Simulation summary

Compound  Space group  Functional  Result  measured
CuAu-I ordered In<sub>0.5</sub>Ga<sub>0.5</sub>As  -  r2SCAN+rVV10  pressure coefficient of the band gap dE_g/dP 91.7 meV/GPa; theoretical volumetric deformation potential of the energy gap -6.10 eV; theoretical a<sub>V</sub> (lowest direct gap) -6.10 eV; bulk modulus 66.5 GPa  In0.5Ga0.5As (alloy, F-43m): pressure slope of the gap = 109.5 meV/GPa
BiFe(AsO<sub>4</sub>)<sub>2</sub>  I-4m2, no. 119  r2SCAN+U  pressure coefficient of the band gap dE_g/dP -31.8 meV/GPa; theoretical volumetric deformation potential of the energy gap 3.88 eV; theoretical a<sub>V</sub> (lowest direct gap) 3.88 eV; normalized volume derivative of the magnetic moment, (V/M)(dM/dV) 0.05; bulk modulus 122 GPa  -
Ba<sub>3</sub>CaLa<sub>2</sub>Cu<sub>6</sub>O<sub>13</sub>  Cm, no. 8  r2SCAN  pressure coefficient of the band gap dE_g/dP -13.8 meV/GPa; theoretical volumetric deformation potential of the energy gap 1.33 eV; theoretical a<sub>V</sub> (lowest direct gap) 6.74 eV; normalized volume derivative of the magnetic moment, (V/M)(dM/dV) 1.34; bulk modulus 97.0 GPa  -
GeNb<sub>2</sub>O<sub>6</sub>  C2/c, no. 15  r2SCAN  pressure coefficient of the band gap dE_g/dP -12.2 meV/GPa; theoretical volumetric deformation potential of the energy gap 1.33 eV; theoretical a<sub>V</sub> (lowest direct gap) 1.26 eV; bulk modulus 108 GPa  -
La<sub>2</sub>GeO<sub>4</sub>(CO<sub>3</sub>)  P-1, no. 2  r2SCAN  pressure coefficient of the band gap dE_g/dP 55.6 meV/GPa; theoretical volumetric deformation potential of the energy gap -5.33 eV; theoretical a<sub>V</sub> (lowest direct gap) -5.33 eV; bulk modulus 95.9 GPa  -
ordered Sr<sub>2</sub>PBr<sub>0.5</sub>Cl<sub>0.5</sub>  P2/m, no. 10  r2SCAN+rVV10  pressure coefficient of the band gap dE_g/dP -91.1 meV/GPa; theoretical volumetric deformation potential of the energy gap 3.14 eV; theoretical a<sub>V</sub> (lowest direct gap) 3.14 eV; bulk modulus 34.5 GPa  -
SrPbSiS<sub>4</sub>  P2<sub>1</sub>/m, no. 11  r2SCAN+rVV10  pressure coefficient of the band gap dE_g/dP -48.1 meV/GPa; theoretical volumetric deformation potential of the energy gap 1.86 eV; theoretical a<sub>V</sub> (lowest direct gap) 0.66 eV; bulk modulus 38.7 GPa  -
Fe<sub>4</sub>(PO<sub>4</sub>)<sub>3</sub>(OH)<sub>3</sub>  C2/c, no. 15  r2SCAN+U  pressure coefficient of the band gap dE_g/dP 14.2 meV/GPa; theoretical volumetric deformation potential of the energy gap -1.20 eV; theoretical a<sub>V</sub> (lowest direct gap) -1.43 eV; normalized volume derivative of the magnetic moment, (V/M)(dM/dV) 0.04; bulk modulus 84.7 GPa  -
Ca2MoF8  C2/m  r2SCAN+U  pressure coefficient of the band gap dE_g/dP 19.6 meV/GPa; theoretical volumetric deformation potential of the energy gap -0.58 eV; theoretical a<sub>V</sub> (lowest direct gap) -0.76 eV; normalized volume derivative of the magnetic moment, (V/M)(dM/dV) 0.03; bulk modulus 29.7 GPa  -
Hg<sub>7</sub>P<sub>6</sub>Br<sub>4</sub>  P2<sub>1</sub>/c, no. 14  r2SCAN  pressure coefficient of the band gap dE_g/dP 62.8 meV/GPa; theoretical volumetric deformation potential of the energy gap -2.18 eV; theoretical a<sub>V</sub> (lowest direct gap) -2.18 eV; bulk modulus 34.7 GPa  -
MnNb4O12  P1  r2SCAN+U  pressure coefficient of the band gap dE_g/dP 40.3 meV/GPa; theoretical volumetric deformation potential of the energy gap -3.52 eV; normalized volume derivative of the magnetic moment, (V/M)(dM/dV) 0.30; bulk modulus 87.4 GPa  -
CrTa<sub>2</sub>F<sub>12</sub>  P-1, no. 2  r2SCAN+U+rVV10  pressure coefficient of the band gap dE_g/dP -119 meV/GPa; theoretical volumetric deformation potential of the energy gap 2.55 eV; theoretical a<sub>V</sub> (lowest direct gap) 2.58 eV; normalized volume derivative of the magnetic moment, (V/M)(dM/dV) 0.01; bulk modulus 21.5 GPa  -
BaMgF4  Cmc21  r2SCAN  pressure coefficient of the band gap dE_g/dP 127 meV/GPa; theoretical volumetric deformation potential of the energy gap -7.25 eV; theoretical a<sub>V</sub> (lowest direct gap) -5.74 eV; bulk modulus 57.2 GPa  bulk modulus = 60.65 GPa (orthorhombic, 293 K, adiabatic, Hill average of single-crystal constants, ultrasonic pulse)
copper tetracyanonickelate  Cmcm, no. 63  r2SCAN+rVV10  pressure coefficient of the band gap dE_g/dP -66.2 meV/GPa; theoretical volumetric deformation potential of the energy gap 1.48 eV; theoretical a<sub>V</sub> (lowest direct gap) 1.52 eV; normalized volume derivative of the magnetic moment, (V/M)(dM/dV) 0.06; bulk modulus 22.3 GPa  -
cobalt(III) sulfide  Pbcn, no. 60  r2SCAN  pressure coefficient of the band gap dE_g/dP -4.5 meV/GPa; theoretical volumetric deformation potential of the energy gap 0.67 eV; theoretical a<sub>V</sub> (lowest direct gap) 0.49 eV; bulk modulus 148 GPa  -
Cd(C<sub>2</sub>H<sub>6</sub>OS)<sub>2</sub>(SCN)<sub>2</sub>  P-1, no. 2  r2SCAN+rVV10  pressure coefficient of the band gap dE_g/dP -3.9 meV/GPa; theoretical volumetric deformation potential of the energy gap 0.06 eV; theoretical a<sub>V</sub> (lowest direct gap) 0.07 eV; bulk modulus 14.2 GPa  -